Simulation summary

C11H7AuIN (P-1) by r2SCAN+rVV10 → Vzz at the N nucleus -1.28 ×10²¹ V/m², magnitude of e²qQ/h at the N site 0.632 MHz, position of the highest-frequency peak in the nitrogen NQR spectrum 0.621 MHz, Vzz at the I nucleus 50.6 ×10²¹ V/m², EFG asymmetry parameter η at the I site 0.09
TiVGe (I4/mmm) by HSE12s → mean density of states in a window of roughly ±0.2 eV centred on EF 0.440 states/eV per atom
O4 Si1 Zr1 (I-4), in the TiSiO4 lattice by LDA → calculated energy gap 4.90 eV [measured: unstrained O4 Si1 Zr1 (phase not stated): band gap = 6.5 eV]
Au2 S2 Sr1 (I4_1/amd), Sr antisite on the Au site by r2SCAN+rVV10 with HSE06 band edges → ZPL for capture of a valence-band hole (initial charge state 0) 1.77 eV, Franck-Condon shift dFC for capture of a hole by a center of charge 0 0.27 eV, mean energy of the phonons coupled to hole capture by a centre of charge 0 12 meV, classical barrier ΔEb for non-radiative hole capture in the 0 charge state 2.08 eV, peak emission energy Eem for hole capture at charge 0 (if radiative) 1.50 eV, emission linewidth at 300 K for hole capture by the 0 charge state 0.28 eV